{"formula": "MoRu2", "sg": "C2/m", "case": "Mössbauer signal from 99Ru nuclei", "xc": "DFT (r2SCAN)", "site-averaged isomer shift δIS (rel. to Ru metal) [mm/s]": 0.06}